r2SCAN+U predicts that FeNaO3Rb2 (Cmme) has an energy above the ground-state hull of 0.0 meV atom⁻¹ and a ρ of 4.07 g/cm³. r2SCAN predicts that MgTe2Zn (Pm) has an average Mg-site bond length (4 nearest neighbors) of 2.782 Å. r2SCAN predicts that AgNbPd6 (P4/mmm) has a stiffness coefficient c11 of 226 GPa, a stiffness coefficient c12 of 166 GPa, a stiffness coefficient c13 of 149 GPa, a stiffness coefficient c33 of 227 GPa, a stiffness coefficient c44 of 88.9 GPa and a stiffness coefficient c66 of 99.4 GPa. r2SCAN+U predicts that Cl6NaNiRh (P-31c) has a Weiss constant θ of 0.37 K. r2SCAN gives HfPN3 (C2/c) a one-dimensional r.m.s. amplitude of vibration of hafnium atoms at 0 K of 0.028 Å, a one-dimensional r.m.s. amplitude of vibration of phosphorus atoms at 0 K of 0.036 Å and a one-dimensional r.m.s. amplitude of vibration of nitrogen atoms at 0 K of 0.050 Å. r2SCAN predicts that Ti2Pd3Cu4 (C2/m) has a Vzz at the Ti nucleus of 1.77 ×10²¹ V/m², an asymmetry parameter η of the Ti EFG tensor of 0.01, a Ti NQCC (absolute value) of 10.6 MHz and a highest nuclear quadrupole resonance frequency of titanium of 2.27 MHz. r2SCAN gives C14H8Se2 (P21/c) (remark: doubtful) an orientationally averaged effective hole mass (harmonic average) of 3.412 m_0. r2SCAN predicts that SrIrGe2 (R-3m) (+2.25% biaxial strain in the (0001) plane, other dimensions held) has a wavenumber of the lowest-lying optical phonon at the Brillouin zone centre (negative if imaginary) of 57.22 1/cm.